Calculated properties

We ran r²SCAN on Zr4V2In3C3 (C2/c) and found that its electronic DOS at the Fermi energy is 0.42 per eV per atom. We ran r²SCAN on MnNi2 (Cmcm) and found that its interband imaginary permittivity ε″ at 0.5 eV is 31, its interband imaginary permittivity ε″ at 0.75 eV is 25, its interband imaginary permittivity ε″ at 1 eV is 27, its interband imaginary permittivity ε″ at 1.25 eV is 26, its interband imaginary permittivity ε″ at 1.5 eV is 24 and its interband imaginary permittivity ε″ at 2 eV is 21. We ran HSE06 + SOC on holes in NaLi5Sn4 (R3m) and found that its Seebeck coefficient (1e+18 cm⁻³ doping, 300 K) is -9 μV K⁻¹, its Seebeck coefficient (1e+19 cm⁻³ doping, 300 K) is -9 μV K⁻¹ and its Seebeck coefficient (1e+20 cm⁻³ doping, 300 K) is -9 μV K⁻¹. When VRh3Al2 (P4/mmm) is calculated with r²SCAN, the plasma energy ħω_p is 3.41 eV, the Fermi velocity v<sub>F</sub> (rms) is 4.11 ×10⁵ m/s, the figure of merit ρ<sub>0λ</sub> is 18.8 ×10⁻¹⁶ Ω m², the minimum plasma frequency is 2.99 eV, the maximum plasma energy ħω_p is 4.13 eV and the resistivity–mean free path product along the best axis is 13.6 ×10⁻¹⁶ Ω m². We ran r²SCAN on SrAlO(BO<sub>3</sub>) (Pccn) and found that its elastic shear modulus is 27.7 GPa, its modulus of elasticity is 73.0 GPa, its Poisson ratio is 0.32, its ρ is 3.27 g/cc, its bulk modulus B is 62.7 GPa and its universal anisotropic index is 1.6. We ran r²SCAN+rVV10 on Ba<sub>8</sub>Bi<sub>5</sub>Sb (I-4) and found that its computed E<sub>g</sub> is 0.00 eV. We ran r²SCAN on KBaHg<sub>6</sub> (P-6m2) and found that its interband imaginary permittivity ε″ at 0.5 eV is 112, its interband imaginary permittivity ε″ at 0.75 eV is 37, its interband imaginary permittivity ε″ at 1 eV is 16, its interband imaginary permittivity ε″ at 1.25 eV is 7.5, its interband imaginary permittivity ε″ at 1.5 eV is 8.0 and its interband imaginary permittivity ε″ at 2 eV is 3.1. When Na2SnGeCl6 (R3) is calculated with GGA-PBEsol, the computed lowest direct band-gap energy E<sub>dir</sub> is 2.876 eV.